{"formula": "ordered Hg0.75Zn0.25S", "sg": "P-43m", "case": "sulfur on the mercury site (S_Hg), optimal growth conditions for forming the defect", "xc": "r²SCAN+rVV10 with HSE06 band edges", "E_f(q = +4, EF = E_VBM) [eV]": 1.48, "E_f(q = +3, EF = E_VBM) [eV]": 1.11, "E_f(q = +2, EF = E_VBM) [eV]": 0.84, "E_f(q = +1, EF = E_VBM) [eV]": 1.01, "E_f(q = 0, EF = E_VBM) [eV]": 1.55, "E_f(q = -1, EF = E_VBM) [eV]": 2.88}
{"formula": "Ba2ZnSb2", "sg": "Ibam", "case": "O on Sb's site, in the growth that favours it most", "xc": "r²SCAN+rVV10 with HSE06 band edges", "remark": "further charges may be stable", "E_f(q = +1, EF = E_VBM) [eV]": 1.67, "E_f(q = 0, EF = E_VBM) [eV]": 2.18, "E_f(q = -1, EF = E_VBM) [eV]": 2.67}
{"formula": "monoclinic BiScO3", "case": "bismuth on the scandium site (Bi_Sc), 4c site at fractional coordinates (0.25, 0.25, 0), growth optimized for forming this defect", "xc": "r²SCAN with HSE06 band edges", "remark": "further charges may be stable", "E_f(q = +2, EF = E_VBM) [eV]": -2.50}
{"formula": "pyrite-type CdS2", "case": "nitrogen-for-sulfur substitution (N_S), optimal growth conditions for forming the defect", "xc": "r²SCAN with HSE06 band edges", "remark": "further charges may be stable", "E_f(q = +1, EF = E_VBM) [eV]": 4.01, "E_f(q = -1, EF = E_VBM) [eV]": 4.19}
{"formula": "Ca3Cu2Zn2As4", "sg": "P-3m1", "case": "missing calcium atom (V_Ca), 2c site at fractional coordinates (0, 0, 0.27), growth optimized for forming this defect", "xc": "r²SCAN with HSE06 band edges", "E_f(q = 0, EF = E_VBM) [eV]": 0.40, "E_f(q = -1, EF = E_VBM) [eV]": 0.41, "E_f(q = -2, EF = E_VBM) [eV]": 0.45}
{"formula": "w-BN", "sg": "P63mc", "case": "Si on B's site, in the growth that favours it most", "xc": "r²SCAN with HSE06 band edges", "E_f(q = +1, EF = E_VBM) [eV]": -0.27}
{"formula": "BaP4Te2", "sg": "Pnma", "case": "C on P's site, site 8d at 0.07 0.01 0.46, in the growth that favours it most", "xc": "r²SCAN+rVV10 with HSE06 band edges", "E_f(q = +3, EF = E_VBM) [eV]": 1.38, "E_f(q = +2, EF = E_VBM) [eV]": 2.02, "E_f(q = +1, EF = E_VBM) [eV]": 1.74, "E_f(q = 0, EF = E_VBM) [eV]": 2.00, "E_f(q = -1, EF = E_VBM) [eV]": 2.54}
{"formula": "Ge4Se3S", "sg": "P-1", "case": "Hf on Ge's site, site 2i at 0.24 0.62 0.62, in the growth that favours it most", "xc": "r²SCAN+rVV10 with HSE06 band edges", "remark": "further charges may be stable", "E_f(q = +2, EF = E_VBM) [eV]": 1.48, "E_f(q = +1, EF = E_VBM) [eV]": 2.20}